DFT results

Crystal  Symmetry  System  Method  Remark  Result
K2InGa3I6  C2/m  -  r²SCAN+rVV10  -  size of the In NMR quadrupolar coupling CQ 13.5 MHz; position of the highest-frequency peak in the indium NQR spectrum 2.24 MHz
graţianite (Bi2MnS4)  -  -  hybrid DFT (HSE06)  -  calculated energy gap 1.90 eV
RuPd3Ir2Si3  Amm2  -  BEEF-vdW  -  cell volume per atom 14.5 A^3/atom
hexagonal BN  -  -  r²SCAN+rVV10  -  net magnetic moment μ 0.00 μB per atom
Ba2Ti6O11N2  Cm  -  DFT (r2SCAN)  -  E(VB) − E(VB−1) 0.15 eV
CeAg2Ge2  I4/mmm  -  DFT (r2SCAN)  -  lightness in the CIE L*a*b* color space 76; a* coordinate in CIELAB color space 1; b* coordinate in CIELAB colour space 2; chroma in the CIE L*a*b* colour space 3
FeSi2  P4/mmm  double counting: fixed, bands: r2scan, kelvin: 600  r²SCAN+DMFT at 600 K with a fixed double counting  -  magnetic-ion character at the poorer band edge in DMFT, set to 0 if gapless or if a wide band determines the gap 0.00 %
Sn0.619S0.381O2  P4_2/mnm  configurationally random alloy  DFT (r2SCAN)  The cell didn't keep the structure that is given, since its atoms moved up to 1.0 Å from their sites, so its values are those of a distorted form; Its mixing energy is beyond any such alloy's, so the calculation probably failed  cell volume per atom 12.8 A^3/atom
melt-quenched amorphous Se-As (49 at.% As, balance Se)  -  -  r²SCAN with HSE06's shift  a learned potential made the glass; this method failed a lab check: Tauc gap, between like materials  calculated Eg (Tauc) 1.383 eV
Ca3Ga2O6  I4/mmm  (101) slab, top layer GaO, then O, from the bulk band edges  hybrid DFT (HSE06)  -  conduction band minimum below the vacuum level 2.49 eV
Ti2V3Ru  R-3m  -  DFT (r2SCAN)  -  lightness in the CIE L*a*b* color space 83; a* coordinate in CIELAB color space 5; b* coordinate in CIELAB colour space 4; chroma in the CIE L*a*b* colour space 6
Zr3C  R-3m  -  DFT (r2SCAN)  -  optical absorption per unit volume of a small spherical particle in water between 400 and 700 nm 15 μm²/μm³; optical absorption per unit volume of a small spherical particle in water between 700 and 1350 nm 7.8 μm²/μm³
Cu2B2SeS3  C2  -  r²SCAN+rVV10  -  ρ 4.61 g/cm³; formation energy with respect to competing phases 17 meV atom⁻¹; E_coh 4.49 eV/atom
Mn2AlGe  I4mm  uniaxially strained by +1% along [110]  DFT (r2SCAN)  doubtful: the average over energy may be far from the value at the Fermi level itself, and can even change the other way  average DOS within approximately ±0.2 eV of the Fermi level 0.595 states/eV per atom
Sc3Ni3Zn8  Immm  -  DFT (r2SCAN)  -  lightness in the CIE L*a*b* color space 83; a* coordinate in CIELAB color space 0.00; b* coordinate in CIELAB colour space 8; chroma in the CIE L*a*b* colour space 8
natisite-type Li2TiGeO5  -  -  DFT (r2SCAN)  -  bandgap (r2SCAN, SOC not included) 4.11 eV
Mg2In2La2PtLi  P1  -  hybrid DFT (HSE06)  -  calculated energy gap 0.00 eV
Co3CdN  Pm-3m  -  DFT (r2SCAN)  -  bulk modulus B0 200 GPa
cubic perovskite RbNiF3  -  -  r²SCAN+rVV10  -  calculated widest DOS gap near the Fermi level EF 3.197 eV; calculated E_LUMO − E_HOMO 3.197 eV
Ba2NpMoO6  I4/m  -  hybrid DFT (HSE06)  -  size of the largest magnetic moment inside any neptunium atomic sphere 1.80 μ_B; size of the largest magnetic moment inside any molybdenum atomic sphere 1.62 μ_B
Rb2TbScTe4  P2/m  cerium substituting for terbium  r²SCAN+rVV10 with HSE06 band edges  -  FWHM at 300 K of the luminescence from electron capture by a centre of charge +1 0.32 eV
Pb3Zn on amorphous HfO2  -  -  r²SCAN with HSE06 band edges  a learned potential made the glass; doubtful  ΦBp 3.855 eV
CaMgRh  Imma  -  DFT (r2SCAN)  -  unscreened plasma frequency 4.31 eV; r.m.s. Fermi speed 5.66 ×10⁵ m/s; interconnect figure of merit ρλ 15.6 ×10⁻¹⁶ Ω m²; minimum plasma energy ħω_p 3.65 eV; Drude plasma energy (maximum over directions) 4.66 eV; ρλ product along the best axis 14.0 ×10⁻¹⁶ Ω m²
ZrSnSe2Te2  P2/m  -  hybrid DFT (HSE06)  doubtful: it includes the strain energy of another functional's geometry  heat of formation -0.74 eV/atom